Calculations on Co₂Pt₃Ni₂ (space group Cm) with PBEsol+DMFT yield an electronic specific heat coefficient of 134.12 mJ/(mol K²).
With r2SCAN+U, we obtain for AgCuCrF₆ (space group C2/c) a C_v(50 K) of 47.7 J/(mol K), a C_v(100 K) of 99.9 J/(mol K), a C_v(200 K) of 162.0 J/(mol K), a C_v(298 K) of 189.9 J/(mol K), a C_v(600 K) of 214.2 J/(mol K) and a C_v(1000 K) of 220.5 J/(mol K).
With DFT (r2SCAN), we obtain for FeZr4S8 (space group C2/m) an energy above hull (E_hull) of 27 meV/atom, a cohesive energy (E_coh) of 5.56 eV atom⁻¹, a N(E_F) of 0.34 per eV per atom, an unrenormalised electronic heat capacity coefficient of 10.5 mJ/(mol K²) and a density of 4.17 g/cm^3.
Calculations on Co3GeAl2 (space group P4/mmm) with PBEsol+DMFT yield an electronic specific heat coefficient of 21.150 mJ/(mol K²).
Calculations on hexagonal close-packed titanium (Ti) (applied [112̄0]–[11̄00] shear of +4.5%) with PBEsol+DMFT yield an electronic specific heat coefficient of 3.203 mJ/(mol K²). Experiment gives unstrained Ti (P63/mmc) a Sommerfeld coefficient of 3.35 mJ/(mol K²) (normal state, low-temperature heat capacity).
With DFT (r2SCAN), we obtain for Y11Rh4Zn9 (space group Cmmm) an energy above hull (E_hull) of 27 meV/atom, a cohesive energy (E_coh) of 3.90 eV atom⁻¹, a N(E_F) of 0.55 per eV per atom, an unrenormalised electronic heat capacity coefficient of 31.4 mJ/(mol K²) and a density of 6.38 g/cm^3.
Calculations on Be₂Fe₂GeSiO₈ (space group R3) with r2SCAN+U, quasi-harmonic to first order, at constant pressure, with the electrons' part, if any yield an isobaric heat capacity Cp at 300 K from r2SCAN with a Hubbard U correction of 231 J/(mol K).
Calculations on SnB₅O₇F₃ (space group Cmc2₁) with DFT (r2SCAN) yield a C_v(50 K) of 46 J/(mol K), a C_v(100 K) of 93 J/(mol K), a C_v(200 K) of 165 J/(mol K), a C_v(298 K) of 222 J/(mol K), a C_v(600 K) of 323 J/(mol K) and a C_v(1000 K) of 366 J/(mol K).